Calculated properties

crystal	space group	case	method	remark	result
LiV<sub>4</sub>O<sub>10</sub>	P1	-	r2SCAN+U shifted to the HSE06 gap	-	computed energy difference ΔE (absorption onset minus band gap) 0.11 eV; lowest photon energy with direct absorption coefficient α<sub>dir</sub> ≥ 10 μm⁻¹ 3.47 eV; α<sub>direct</sub> at λ = 589 nm 0.00 per μm; ideal solar cell efficiency for a 0.5 μm thick absorber with direct absorption only 9.1 %
Zn<sub>3</sub>CoAl<sub>8</sub>O<sub>16</sub>	P-4m2	-	r2SCAN+U	-	energy separation to the next valence band of the same spin 0.00 eV
SrAcAl<sub>3</sub>O<sub>7</sub>	Cmm2	at 300 K	r²SCAN	-	cubic anharmonicity of the forces at classical thermal amplitudes as a percentage of the harmonic term 15; percentage contribution of four-phonon processes to the scattering of heat-carrying phonons 9; off-diagonal contribution to lattice thermal conductivity in percent 13
Hf<sub>3</sub>S<sub>3</sub>Se<sub>2</sub>Te	P3m1	-	LDA	doubtful: it includes the strain energy of another functional's geometry	formation enthalpy -1.38 eV per atom
Ba<sub>4</sub>InO	Cmcm	-	r²SCAN	only rough, in a semimetal	second-highest principal plasma energy divided by the highest 0.91
GaBi	P21/m	-	r2SCAN+rVV10	-	energy width ΔE of the hyperbolic window 0.00 eV; interband ε<sub>2</sub> averaged over 800–2500 nm 46
ML MoS<sub>2</sub> contacted by Bi(01-12)	-	-	r2SCAN+rVV10	-	work per unit area to rigidly separate the interface 0.362 J m-2; interfacial separation d<sub>int</sub> 3.47 Å; WF of the contact 4.22 eV
RbCaScBr6	P-31c	-	r2SCAN+rVV10	-	valence-band separation E<sub>v1</sub> − E<sub>v2</sub> 0.00 eV
Lu<sub>2</sub>PdAg	P4/mmm	+0.5% uniaxial strain along [110]	r²SCAN	-	lowest zone-center optical phonon frequency (negative if imaginary) 66.54 cm-1
La<sub>2</sub>Rh<sub>3</sub>IrSi<sub>4</sub>	P-4m2	-	r²SCAN	-	450 nm reflectance 43 %; 550 nm reflectance 44 %; 633 nm reflectance 46 %; 650 nm reflectance 46 %
CoPtS4	P2/m	-	r2SCAN+rVV10	-	bulk modulus B 74 GPa
Mg<sub>4</sub>Te<sub>3</sub>S	Pmn2<sub>1</sub>	fluorine substitutional on sulfur, in the growth that favours it most	r2SCAN+rVV10 with HSE06 band edges	-	defect formation energy ΔH<sub>D</sub>,q (q = +1, E<sub>F</sub> = E<sub>V</sub>) -0.50 eV; defect formation energy ΔH<sub>D</sub>,q (q = 0, E<sub>F</sub> = E<sub>V</sub>) 1.74 eV; defect formation energy ΔH<sub>D</sub>,q (q = -1, E<sub>F</sub> = E<sub>V</sub>) 4.19 eV